Simulation summary

tetragonal Ca$_5$Mg$_4$Ag [P4/mmm, tetragonal] / r2SCAN meta-GGA / ε$_2$ at 3 eV excluding the intraband (Drude) term: 5.3 / ε$_2$ at 5 eV excluding the intraband (Drude) term: 2.2
monoclinic Ca$_2$Pd$_2$In$_3$ [C2/m, monoclinic] / r2SCAN meta-GGA / ε$_2$ at 0.5 eV excluding the intraband (Drude) term: 76 / ε$_2$ at 0.75 eV excluding the intraband (Drude) term: 50 / ε$_2$ at 1 eV excluding the intraband (Drude) term: 37 / ε$_2$ at 1.25 eV excluding the intraband (Drude) term: 25 / ε$_2$ at 1.5 eV excluding the intraband (Drude) term: 20 / ε$_2$ at 2 eV excluding the intraband (Drude) term: 13
BaZn2SnGe [I4mm] / r2SCAN meta-GGA / ε$_2$ at 0.5 eV excluding the intraband (Drude) term: 21 / ε$_2$ at 0.75 eV excluding the intraband (Drude) term: 15 / ε$_2$ at 1 eV excluding the intraband (Drude) term: 19 / ε$_2$ at 1.25 eV excluding the intraband (Drude) term: 21 / ε$_2$ at 1.5 eV excluding the intraband (Drude) term: 25 / ε$_2$ at 2 eV excluding the intraband (Drude) term: 23
tetragonal Yb$_2$Cu$_2$In [P4/mbm, tetragonal] / r2SCAN meta-GGA / ε$_2$ at 3 eV excluding the intraband (Drude) term: 7.5 / ε$_2$ at 5 eV excluding the intraband (Drude) term: 4.2
tetragonal Nb$_2$MoRu [P4/mmm, tetragonal] / r2SCAN meta-GGA / ε$_2$ at 3 eV excluding the intraband (Drude) term: 22 / ε$_2$ at 5 eV excluding the intraband (Drude) term: 18
monoclinic Mg$_3$In$_2$Sn$_2$ [C2/m, monoclinic] / r2SCAN meta-GGA / ε$_2$ at 3 eV excluding the intraband (Drude) term: 19 / ε$_2$ at 5 eV excluding the intraband (Drude) term: 2.9
orthorhombic Cu$_3$Au$_2$ [Immm, orthorhombic] / r2SCAN meta-GGA / ε$_2$ at 3 eV excluding the intraband (Drude) term: 6.5 / ε$_2$ at 5 eV excluding the intraband (Drude) term: 4.8
orthorhombic Sr$_6$Ag$_5$Sn [Cmmm, orthorhombic] / r2SCAN meta-GGA / ε$_2$ at 0.5 eV excluding the intraband (Drude) term: 35 / ε$_2$ at 0.75 eV excluding the intraband (Drude) term: 43 / ε$_2$ at 1 eV excluding the intraband (Drude) term: 38 / ε$_2$ at 1.25 eV excluding the intraband (Drude) term: 20 / ε$_2$ at 1.5 eV excluding the intraband (Drude) term: 12 / ε$_2$ at 2 eV excluding the intraband (Drude) term: 8.0
orthorhombic Fe$_3$Co$_3$Ga$_2$ [Pmmm, orthorhombic] / r2SCAN meta-GGA / ε$_2$ at 3 eV excluding the intraband (Drude) term: 14 / ε$_2$ at 5 eV excluding the intraband (Drude) term: 6.9
Dy2AlGe2 [P4/mbm] / r2SCAN meta-GGA / ε$_2$ at 3 eV excluding the intraband (Drude) term: 23 / ε$_2$ at 5 eV excluding the intraband (Drude) term: 8.3
CaThGa3 [Cmcm] / r2SCAN meta-GGA / ε$_2$ at 0.5 eV excluding the intraband (Drude) term: 21 / ε$_2$ at 0.75 eV excluding the intraband (Drude) term: 31 / ε$_2$ at 1 eV excluding the intraband (Drude) term: 29 / ε$_2$ at 1.25 eV excluding the intraband (Drude) term: 24 / ε$_2$ at 1.5 eV excluding the intraband (Drude) term: 27 / ε$_2$ at 2 eV excluding the intraband (Drude) term: 21
Y2MgCu9 [R-3m] / r2SCAN meta-GGA / ε$_2$ at 3 eV excluding the intraband (Drude) term: 9.6 / ε$_2$ at 5 eV excluding the intraband (Drude) term: 6.1
tetragonal La$_2$MgCu$_4$Zn$_3$ [P$\bar{4}$m2, tetragonal] / r2SCAN meta-GGA / ε$_2$ at 0.5 eV excluding the intraband (Drude) term: 142 / ε$_2$ at 0.75 eV excluding the intraband (Drude) term: 67 / ε$_2$ at 1 eV excluding the intraband (Drude) term: 35 / ε$_2$ at 1.25 eV excluding the intraband (Drude) term: 22 / ε$_2$ at 1.5 eV excluding the intraband (Drude) term: 13 / ε$_2$ at 2 eV excluding the intraband (Drude) term: 9.6
tetragonal YPt$_2$In$_7$ [I4/mmm, tetragonal] / r2SCAN meta-GGA / ε$_2$ at 0.5 eV excluding the intraband (Drude) term: 55 / ε$_2$ at 0.75 eV excluding the intraband (Drude) term: 37 / ε$_2$ at 1 eV excluding the intraband (Drude) term: 33 / ε$_2$ at 1.25 eV excluding the intraband (Drude) term: 29 / ε$_2$ at 1.5 eV excluding the intraband (Drude) term: 29 / ε$_2$ at 2 eV excluding the intraband (Drude) term: 26
YScAgAu [P4mm] / r2SCAN meta-GGA / ε$_2$ at 3 eV excluding the intraband (Drude) term: 6.7 / ε$_2$ at 5 eV excluding the intraband (Drude) term: 5.6
monoclinic LaYIr [C2/m, monoclinic] / r2SCAN meta-GGA / ε$_2$ at 0.5 eV excluding the intraband (Drude) term: 56 / ε$_2$ at 0.75 eV excluding the intraband (Drude) term: 25 / ε$_2$ at 1 eV excluding the intraband (Drude) term: 20 / ε$_2$ at 1.25 eV excluding the intraband (Drude) term: 17 / ε$_2$ at 1.5 eV excluding the intraband (Drude) term: 17 / ε$_2$ at 2 eV excluding the intraband (Drude) term: 12
orthorhombic Pt$_7$Ag$_5$ [Pmm2, orthorhombic] / r2SCAN meta-GGA / ε$_2$ at 3 eV excluding the intraband (Drude) term: 10 / ε$_2$ at 5 eV excluding the intraband (Drude) term: 4.8
trigonal Sc$_3$Sb$_2$S [P$\bar{3}$m1, trigonal] / r2SCAN meta-GGA / ε$_2$ at 3 eV excluding the intraband (Drude) term: 11 / ε$_2$ at 5 eV excluding the intraband (Drude) term: 7.4
cubic CaScIn$_2$ [Fm$\bar{3}$m, cubic] / r2SCAN meta-GGA / ε$_2$ at 3 eV excluding the intraband (Drude) term: 14 / ε$_2$ at 5 eV excluding the intraband (Drude) term: 7.0
hexagonal Hf$_4$C$_2$BiP [P$\bar{6}$m2, hexagonal] / r2SCAN meta-GGA / ε$_2$ at 3 eV excluding the intraband (Drude) term: 9.0 / ε$_2$ at 5 eV excluding the intraband (Drude) term: 11
ZrInGa2 [P4/mmm] / r2SCAN meta-GGA / ε$_2$ at 0.5 eV excluding the intraband (Drude) term: 42 / ε$_2$ at 0.75 eV excluding the intraband (Drude) term: 37 / ε$_2$ at 1 eV excluding the intraband (Drude) term: 38 / ε$_2$ at 1.25 eV excluding the intraband (Drude) term: 30 / ε$_2$ at 1.5 eV excluding the intraband (Drude) term: 25 / ε$_2$ at 2 eV excluding the intraband (Drude) term: 20
AuIn2Se4 [I-4] / r2SCAN+rVV10 / ε$_2$ at 3 eV excluding the intraband (Drude) term: 5.1 / ε$_2$ at 5 eV excluding the intraband (Drude) term: 8.3
tetragonal RuIrCu [P4/nmm, tetragonal] / r2SCAN meta-GGA / ε$_2$ at 0.5 eV excluding the intraband (Drude) term: 129 / ε$_2$ at 0.75 eV excluding the intraband (Drude) term: 88 / ε$_2$ at 1 eV excluding the intraband (Drude) term: 66 / ε$_2$ at 1.25 eV excluding the intraband (Drude) term: 63 / ε$_2$ at 1.5 eV excluding the intraband (Drude) term: 55 / ε$_2$ at 2 eV excluding the intraband (Drude) term: 40
Ca4Ag2N [I41/amd] / r2SCAN meta-GGA / ε$_2$ at 0.5 eV excluding the intraband (Drude) term: 36 / ε$_2$ at 0.75 eV excluding the intraband (Drude) term: 20 / ε$_2$ at 1 eV excluding the intraband (Drude) term: 8.3 / ε$_2$ at 1.25 eV excluding the intraband (Drude) term: 4.8 / ε$_2$ at 1.5 eV excluding the intraband (Drude) term: 1.6 / ε$_2$ at 2 eV excluding the intraband (Drude) term: 10